Computed values

Q: What does r²SCAN give for Sc3RuIn3Ge2 [P-62m]?
A: The free-carrier plasma frequency is 2.19 eV, the rms electron group velocity at EF is 3.43 ×10⁵ m/s, the ρλ is 37.9 ×10⁻¹⁶ Ω m², the minimum unscreened plasma frequency is 2.00 eV, the ħω_p (max) is 2.53 eV and the electrical resistivity times electron mean free path (ρ·λ) for transport along the best axis is 27.3 ×10⁻¹⁶ Ω m².

Task: estimate the r²SCAN result for ZnAu4Y2 [C2/m].
Answer: free-carrier plasma frequency 4.06 eV, rms electron group velocity at EF 5.62 ×10⁵ m/s, ρλ 18.0 ×10⁻¹⁶ Ω m², minimum unscreened plasma frequency 3.09 eV, ħω_p (max) 4.93 eV and electrical resistivity times electron mean free path (ρ·λ) for transport along the best axis 12.9 ×10⁻¹⁶ Ω m²

Task: estimate the r²SCAN result for Mg3Pd2Zn7 [R-3m].
Answer: free-carrier plasma frequency 5.64 eV, rms electron group velocity at EF 7.70 ×10⁵ m/s, ρλ 13.1 ×10⁻¹⁶ Ω m², minimum unscreened plasma frequency 5.40 eV, ħω_p (max) 6.09 eV and electrical resistivity times electron mean free path (ρ·λ) for transport along the best axis 12.4 ×10⁻¹⁶ Ω m²

Task: estimate the r²SCAN result for Ag4Ca [I4/m].
Answer: free-carrier plasma frequency 6.22 eV, rms electron group velocity at EF 9.27 ×10⁵ m/s, ρλ 12.2 ×10⁻¹⁶ Ω m², minimum unscreened plasma frequency 6.13 eV, ħω_p (max) 6.26 eV and electrical resistivity times electron mean free path (ρ·λ) for transport along the best axis 12.0 ×10⁻¹⁶ Ω m²

Task: estimate the r²SCAN result for AuNi2Sc [P4/mmm].
Answer: free-carrier plasma frequency 2.77 eV, rms electron group velocity at EF 4.69 ×10⁵ m/s, ρλ 39.7 ×10⁻¹⁶ Ω m², minimum unscreened plasma frequency 2.49 eV, ħω_p (max) 2.89 eV and electrical resistivity times electron mean free path (ρ·λ) for transport along the best axis 34.2 ×10⁻¹⁶ Ω m²

Q: What does r²SCAN give for AlCu2RuSc4 [R-3m]?
A: The free-carrier plasma frequency is 3.74 eV, the rms electron group velocity at EF is 4.09 ×10⁵ m/s, the ρλ is 15.1 ×10⁻¹⁶ Ω m², the minimum unscreened plasma frequency is 2.99 eV, the ħω_p (max) is 4.06 eV and the electrical resistivity times electron mean free path (ρ·λ) for transport along the best axis is 12.9 ×10⁻¹⁶ Ω m².

Q: What does r²SCAN give for Zr5NbRu6 [Immm]?
A: The free-carrier plasma frequency is 4.36 eV, the rms electron group velocity at EF is 5.54 ×10⁵ m/s, the ρλ is 16.2 ×10⁻¹⁶ Ω m², the minimum unscreened plasma frequency is 4.17 eV, the ħω_p (max) is 4.63 eV and the electrical resistivity times electron mean free path (ρ·λ) for transport along the best axis is 15.2 ×10⁻¹⁶ Ω m².

Task: estimate the r²SCAN result for InPt2Ti2 [P4_2/mnm].
Answer: free-carrier plasma frequency 3.06 eV, rms electron group velocity at EF 3.17 ×10⁵ m/s, ρλ 17.6 ×10⁻¹⁶ Ω m², minimum unscreened plasma frequency 2.32 eV, ħω_p (max) 4.15 eV and electrical resistivity times electron mean free path (ρ·λ) for transport along the best axis 10.0 ×10⁻¹⁶ Ω m²